Computed values

At the GGA-PBE level, monoclinic FeCoSb4 (P2/m) shows a total magnetic moment per formula unit of 0.38 μB.